Computed values

double perovskite Ca₂MgIrO₆ by DFT-r2SCAN -> cell volume V (Z = 2) 229.4 Å³
KNa5O3 [I-4m2] by DFT-r2SCAN -> cell volume V (18 atoms) 273.2 Å³
ZrAu5 [C2/m] by DFT-r2SCAN -> cell volume V 219.0 Å³, number of formula units Z 2, volume per atom 18.25 Å³
YCo₃Pt₂ [#191] by DFT-r2SCAN -> cell volume V (Z = 1) 93.78 Å³, volume per atom 15.63 Å³
La₃H₂FCl₆ [#8] by vdW-DF2 -> cell volume V (24 atoms) 589.9 Å³, volume per atom 24.58 Å³
Y11Au4In9 [Cmmm] by DFT-r2SCAN -> cell volume V (48 atoms) 1209 Å³
MgGeTeO6 [P321] by DFT-r2SCAN -> cell volume V 282.4 Å³, number of formula units Z 3, volume per atom 10.46 Å³
Al₂PAs [#156] by PET-OMat-S+D3(BJ) (machine-learned potential) -> cell volume V 85.85 Å³, number of formula units Z 1
zinc-blende CdTe [#216] by DFT-PBE -> cell volume V (8 atoms) 294.3 Å³
Hf2ZrCN2 [I4/mmm] by MACE-MPA-0 (machine-learned potential) -> cell volume V (12 atoms) 144.2 Å³, volume per atom 12.02 Å³
brookite TiO₂ [#61] by GFN1-xTB (tight binding) -> cell volume V 230.8 Å³, number of atoms in the cell 24
SnZnTe₂ [#160] by rev-vdW-DF2 -> cell volume V (hexagonal axes, 12 atoms) 397.5 Å³, volume per atom 33.12 Å³
MgMn₆Sn₆ [#191] by DFT-r2SCAN -> cell volume V 248.0 Å³, number of atoms in the cell 13
Ba₂CuO₄ [#139] by DFT-r2SCAN -> cell volume V 207.5 Å³, number of atoms in the cell 14
Ga₂Se₂Te [#109] by DFT-HSE06 -> cell volume V (20 atoms) 586.7 Å³
Cu₃Rh₂IrO₆ [#12] by DFT-r2SCAN -> cell volume V 285.1 Å³, number of formula units Z 2
Li₁₂Zr₂₆N₃₉ [#147] by DFT-r2SCAN -> cell volume V 928.6 Å³, number of atoms in the cell 77, volume per atom 12.06 Å³
rock-salt LaS [Fm-3m] by DFT (LDA) -> cell volume V (Z = 4) 192.2 Å³
Ba₃SiO₅ [#140] by DFT-r2SCAN -> cell volume V 600.2 Å³, number of formula units Z 4, volume per atom 16.67 Å³
L12 CrPt₃ [#221] by DFT (LDA) -> cell volume V (Z = 1) 56.17 Å³
Ag2ZnRuO4 [C2/m] by DFT-r2SCAN -> cell volume V (Z = 4) 396.5 Å³
KAg3Mn(CN)6 [P312] by DFT-r2SCAN -> cell volume V 324.7 Å³, number of atoms in the cell 17
Sr4Pt3Au [Pmm2] by DFT-r2SCAN -> cell volume V 216.3 Å³, number of formula units Z 1
Mg₇Ta [#225] by DFT-PBE -> cell volume V (Z = 4) 674.2 Å³
SrLa₂SnO₆ [#14] by MACE-MPA-0 (machine-learned potential) -> cell volume V (20 atoms) 323.4 Å³, volume per atom 16.17 Å³
Co₂VMoO₈ [#12] by PBE+U -> cell volume V (48 atoms) 591.8 Å³
Mg₂CrO₃(OH)₂ [#57] by r2SCAN+rVV10 -> cell volume V 364.4 Å³, number of formula units Z 4, volume per atom 9.110 Å³
TmBi₂O₄Br [#123] by r2SCAN+rVV10 -> cell volume V (Z = 1) 134.6 Å³
Ga₆AlSb₇ [#44] by LAK -> cell volume V 859.9 Å³, number of formula units Z 2
Ba₂MnTeO₆ [#225] by BEEF-vdW (remark: not the ground state) -> cell volume V (40 atoms) 577.0 Å³, volume per atom 14.42 Å³
YZn2Al2 [P4/nmm] by PET-MAD-S 1.6 (machine-learned potential) -> cell volume V 182.2 Å³, number of formula units Z 2, volume per atom 18.22 Å³
YGaF6 [R-3] by DFT-r2SCAN -> cell volume V (hexagonal axes, Z = 3) 359.5 Å³